First-principles data

PET-MAD-S 1.6 (machine-learned potential) predicts that Cd3Hg2S4Te (Imm2) ((100) in-plane biaxial strain of -1.5%) (remark: without LO-TO splitting) has a highest zone-center phonon frequency of 274 cm⁻¹. PET-OMat-S (machine-learned potential) predicts that RuCo2Ag (P3m1) (P = 9 GPa) (remark: without LO-TO splitting) has a highest zone-center phonon frequency of 305 cm⁻¹. HSE06 hybrid DFT gives Ti2NbC (C2/m) (remark: without LO-TO splitting) a highest zone-center phonon frequency of 666 cm⁻¹. r2SCAN+U gives YMnGaO5 (Pbam) (remark: without LO-TO splitting) a highest zone-center phonon frequency of 778 cm⁻¹.